* Cu₂HgGeS₄ in Pmn2₁, temperature: 300: Boltzmann equation in PET-MAD, on a structure that the potential relaxed and DFT didn't relative coherence contribution to the lattice thermal conductivity at 300 K (BTE, machine-learned potential) 7.81 %, four-phonon scattering fraction for heat-carrying phonons at 300 K (BTE, MLIP) 16.2 %, mean free path above which phonons carry half of the heat at 300 K (Boltzmann transport, machine-learned potential) 73.0 nm, lattice contribution to the a-axis thermal conductivity at 300 K (MLFF + BTE) 1.67 W/m-K, b-axis lattice thermal conductivity at 300 K (machine-learned interatomic potential, phonon BTE) 1.36 W/m-K, c-axis lattice thermal conductivity at 300 K from the Boltzmann transport equation with a machine-learned potential 1.47 W/m-K
* Ni₃B₂O₆ in Pnnm, temperature: 300: Boltzmann equation in PET-OMat, on a structure that the potential relaxed and DFT didn't relative coherence contribution to the lattice thermal conductivity at 300 K (BTE, machine-learned potential) 3.98 %, four-phonon scattering fraction for heat-carrying phonons at 300 K (BTE, MLIP) 3.8 %, mean free path above which phonons carry half of the heat at 300 K (Boltzmann transport, machine-learned potential) 39.2 nm, lattice contribution to the a-axis thermal conductivity at 300 K (MLFF + BTE) 10.12 W/m-K, b-axis lattice thermal conductivity at 300 K (machine-learned interatomic potential, phonon BTE) 9.16 W/m-K, c-axis lattice thermal conductivity at 300 K from the Boltzmann transport equation with a machine-learned potential 9.14 W/m-K
* CsTlZnSiTe₄ in C2/c, temperature: 300: Boltzmann equation in PET-MAD, on a structure that the potential relaxed and DFT didn't relative coherence contribution to the lattice thermal conductivity at 300 K (BTE, machine-learned potential) 49.16 %, four-phonon scattering fraction for heat-carrying phonons at 300 K (BTE, MLIP) 13.6 %, mean free path above which phonons carry half of the heat at 300 K (Boltzmann transport, machine-learned potential) 4.8 nm, lattice contribution to the a-axis thermal conductivity at 300 K (MLFF + BTE) 0.25 W/m-K, b-axis lattice thermal conductivity at 300 K (machine-learned interatomic potential, phonon BTE) 0.23 W/m-K, c-axis lattice thermal conductivity at 300 K from the Boltzmann transport equation with a machine-learned potential 0.18 W/m-K
* scheelite-type HfGeO₄, temperature: 300: Boltzmann equation in PET-MAD, on a structure that the potential relaxed and DFT didn't relative coherence contribution to the lattice thermal conductivity at 300 K (BTE, machine-learned potential) 2.86 %, four-phonon scattering fraction for heat-carrying phonons at 300 K (BTE, MLIP) 2.4 %, mean free path above which phonons carry half of the heat at 300 K (Boltzmann transport, machine-learned potential) 51.7 nm, lattice contribution to the a-axis thermal conductivity at 300 K (MLFF + BTE) 13.80 W/m-K, b-axis lattice thermal conductivity at 300 K (machine-learned interatomic potential, phonon BTE) 13.80 W/m-K, c-axis lattice thermal conductivity at 300 K from the Boltzmann transport equation with a machine-learned potential 8.21 W/m-K
* Y₃ScO₆ in R3̄, temperature: 300: Boltzmann equation in PET-MAD, on a structure that the potential relaxed and DFT didn't relative coherence contribution to the lattice thermal conductivity at 300 K (BTE, machine-learned potential) 4.00 %, four-phonon scattering fraction for heat-carrying phonons at 300 K (BTE, MLIP) 3.0 %, mean free path above which phonons carry half of the heat at 300 K (Boltzmann transport, machine-learned potential) 88.4 nm, lattice contribution to the a-axis thermal conductivity at 300 K (MLFF + BTE) 12.52 W/m-K, b-axis lattice thermal conductivity at 300 K (machine-learned interatomic potential, phonon BTE) 12.52 W/m-K, c-axis lattice thermal conductivity at 300 K from the Boltzmann transport equation with a machine-learned potential 11.56 W/m-K
* Ca₃CdCo₈O₁₆ in Pm, temperature: 300: Boltzmann equation in PET-MAD, on a structure that the potential relaxed and DFT didn't relative coherence contribution to the lattice thermal conductivity at 300 K (BTE, machine-learned potential) 2.36 %, four-phonon scattering fraction for heat-carrying phonons at 300 K (BTE, MLIP) 3.5 %, mean free path above which phonons carry half of the heat at 300 K (Boltzmann transport, machine-learned potential) 35.1 nm, lattice contribution to the a-axis thermal conductivity at 300 K (MLFF + BTE) 8.65 W/m-K, b-axis lattice thermal conductivity at 300 K (machine-learned interatomic potential, phonon BTE) 33.59 W/m-K, c-axis lattice thermal conductivity at 300 K from the Boltzmann transport equation with a machine-learned potential 10.28 W/m-K
* NaBeAs in P63/mmc, temperature: 300: Boltzmann equation in PET-MAD, on a structure that the potential relaxed and DFT didn't relative coherence contribution to the lattice thermal conductivity at 300 K (BTE, machine-learned potential) 0.40 %, four-phonon scattering fraction for heat-carrying phonons at 300 K (BTE, MLIP) 28.4 %, mean free path above which phonons carry half of the heat at 300 K (Boltzmann transport, machine-learned potential) 34.6 nm, lattice contribution to the a-axis thermal conductivity at 300 K (MLFF + BTE) 18.13 W/m-K, b-axis lattice thermal conductivity at 300 K (machine-learned interatomic potential, phonon BTE) 18.13 W/m-K, c-axis lattice thermal conductivity at 300 K from the Boltzmann transport equation with a machine-learned potential 3.42 W/m-K
* LiAgCdSnSe4 in I-4, temperature: 300: Boltzmann equation in PET-MAD, on a structure that the potential relaxed and DFT didn't relative coherence contribution to the lattice thermal conductivity at 300 K (BTE, machine-learned potential) 5.45 %, four-phonon scattering fraction for heat-carrying phonons at 300 K (BTE, MLIP) 26.0 %, mean free path above which phonons carry half of the heat at 300 K (Boltzmann transport, machine-learned potential) 58.6 nm, lattice contribution to the a-axis thermal conductivity at 300 K (MLFF + BTE) 1.41 W/m-K, b-axis lattice thermal conductivity at 300 K (machine-learned interatomic potential, phonon BTE) 1.41 W/m-K, c-axis lattice thermal conductivity at 300 K from the Boltzmann transport equation with a machine-learned potential 1.49 W/m-K
* Zn2GaNbN4 in I-42m, temperature: 300: Boltzmann equation in PET-MAD, on a structure that the potential relaxed and DFT didn't relative coherence contribution to the lattice thermal conductivity at 300 K (BTE, machine-learned potential) 0.42 %, four-phonon scattering fraction for heat-carrying phonons at 300 K (BTE, MLIP) 5.2 %, mean free path above which phonons carry half of the heat at 300 K (Boltzmann transport, machine-learned potential) 175.2 nm, lattice contribution to the a-axis thermal conductivity at 300 K (MLFF + BTE) 65.13 W/m-K, b-axis lattice thermal conductivity at 300 K (machine-learned interatomic potential, phonon BTE) 65.13 W/m-K, c-axis lattice thermal conductivity at 300 K from the Boltzmann transport equation with a machine-learned potential 54.90 W/m-K